Simulation summary

Ca2ScPt3Si4 (P-4m2) by DFT-r2SCAN -> unit cell volume 183.5 Å³, number of atoms in the cell 10, volume per atom 18.35 Å³
SnZn2F6 (P-62m) by SevenNet-0 (machine-learned potential) -> unit cell volume 131.2 Å³, number of atoms in the cell 9